| compound | symmetry | case | functional | remark | result |
|---|---|---|---|---|---|
| Fr2RbCrF6 | Fm-3m | - | r2SCAN+U | - | local magnetic moment on Cr 2.42 Bohr magnetons |
| BiMn2PaO8 | I-4m2 | - | r2SCAN+U | - | density-of-states mass of conduction electrons 10 mₑ; NC (300 K) 8.2e+20 per cm³; separation between the lowest conduction band and the next one of the same spin 0.04 eV; effective mass of holes 1.8 mₑ; valence-band density-of-states effective mass 2.5 mₑ; VB effective density of states at 300 K 9.7e+19 per cm³ |
| C13H22O5 | #2 | - | r2SCAN+rVV10 | - | E_hull 144 meV/atom; cohesive energy 4.50 eV per atom; D_calc 1.39 g/cc |
| Fm-3m CaF2(111) on Fm-3m BaF2(111) | - | - | r2SCAN+rVV10 | - | ideal work of separation 0.406 J/m2; minimum distance across the interface d_min 2.20 Å; interfacial dipole energy 0.456 eV |
| VCoAs | Pnma | - | r²SCAN | without LO-TO splitting | highest-frequency Γ mode without LO–TO splitting 320 cm-1 |
| TiTaSi2As2 | #99 | - | r²SCAN | - | average interband ε₂ between 800 and 2500 nm 17 |
| KRhSe2 | #160 | - | HSE12 | - | lowest optical phonon frequency at Γ (imaginary shown as negative) 98.36 cm-1 |
| SrCo2(AsO4)2 | #148 | temperature: 300 K | r2SCAN+U | - | lattice component of thermal conductivity (κl) 1.3 W/mK; κL (isotopically pure) 1.3 W/mK; lattice thermal conductivity κL for 100 nm grains 1.2 W/mK; phonon thermal diffusivity 0.50 mm²/s; volumetric specific heat at constant volume 2.55 MJ/(m³ K) |
| ScVRu2 | #123 | 99Ru Mössbauer spectrum | r²SCAN | - | isomeric shift of ruthenium referred to Ru metal -0.01 mm/s; Ru quadrupole interaction eQV_zz 0.21 mm/s; EFG Vzz (Ru) 2.68 ×10²¹ V/m²; ηQ(Ru) 0.53 |
| Sr2CuRhO6 | #87 | - | r²SCAN | - | mean Cu spin moment together with the spin it induces in its surroundings 1.42 Bohr magnetons; mean Rh spin moment together with the spin it induces in its surroundings 2.57 Bohr magnetons |
| HgTcO4F | C2/m | - | HSE | - | theoretical Eg (direct) 3.90 eV; theoretical band gap in the presence of spin-orbit coupling 3.66 eV; theoretical Eg^dir (with SOC) 3.80 eV |
| ordered W0.5Mo0.5Se2 | #35 | Ni_W center | r2SCAN+rVV10 with HSE06 band edges | further charges may be stable | spectral width of the emission at T = 300 K (e⁻ capture, initial q = 0) 0.24 eV |
| Ba2SrO3 | #164 | - | mBEEF | - | effective mass of electrons 0.55 mₑ |
| CuMg15O16 | #139 | - | r2SCAN+U | - | formation energy from the elements -2.89 eV per atom |
| Cd8S6SeTe | R3m | -2% uniaxial strain along [0001] | PET-OMAD-S (machine-learned potential) | without LO-TO splitting | highest-frequency Γ mode without LO–TO splitting 296 cm-1 |
| spinel ZnIn2O4 | Fd-3m | O vacancy | DD-RSH-CAM | further charges may be stable | (2+/+) CTL above the VBM 3.17 eV; (2+/+) CTL below the CBM 1.00 eV; (+/0) CTL above the VBM 3.51 eV; (+/0) CTL below the CBM 0.66 eV |
| Ba3Ga2Sn2 | #71 | - | r²SCAN | - | EFG Vzz (Ga) -3.59 ×10²¹ V/m²; ηQ(Ga) 0.02; magnitude of the Ga quadrupole coupling constant 14.9 MHz; maximum gallium nuclear quadrupole resonance (NQR) frequency 7.43 MHz; EFG Vzz (Sn) -11.0 ×10²¹ V/m²; ηQ(Sn) 0.86 |
| bilayer with SnS2 on top of BiTeBr | - | - | r2SCAN+rVV10 | - | adhesion energy 10.51 meV Å⁻²; interlayer spacing 3.417 Å |
| BaTi4O6 | Pmm2 | - | r2SCAN+U | - | density-of-states mass of conduction electrons 2.1 mₑ; NC (300 K) 7.9e+19 per cm³; separation between the lowest conduction band and the next one of the same spin 0.18 eV; effective mass of holes 1.4 mₑ; valence-band density-of-states effective mass 1.5 mₑ; VB effective density of states at 300 K 4.6e+19 per cm³ |
| BaLa2TiO6 | #12 | - | MACE-MPA-0+D3(BJ) (machine-learned potential) | without LO-TO splitting | highest-frequency Γ mode without LO–TO splitting 644 cm-1 |
| Mn2CuPb | #216 | - | MVS | - | DOS within ~0.2 eV of EF 0.392 states/eV per atom; average electron speed at the Fermi level 4.793 10⁵ m/s; spin polarization ratio near the Fermi energy 29.30 %; maximum site-projected spin moment 3.967 Bohr magnetons |
| Mg3WN4 | #31 | - | r²SCAN | - | density-of-states mass of conduction electrons 9.0 mₑ; NC (300 K) 6.8e+20 per cm³; energy difference between the first and second conduction bands 0.00 eV; effective mass of holes 2.2 mₑ; valence-band density-of-states effective mass 4.3 mₑ; VB effective density of states at 300 K 2.3e+20 per cm³ |
| SnCdSe2 | P63mc | on the lattice of SnZnSe2 | r²SCAN | doubtful: the gap is so narrow that the bands may be crossed or inverted | theoretical Eg 0.12 eV |
| FePdAs | #129 | - | GGA-PBEsol | - | bulk modulus B0 185 GPa |